Crystal, Space group, Case, Functional, Mean surface energy [J/m²], Mean tensile surface stress averaged over directions [N/m]
ScHf4N5, R-3m, "(10-11) surface, ending in N over N, Hf, Hf, N and Sc and, on the other side, ending in N over Hf, Hf, N and Sc", r²SCAN, 2.51, 0.3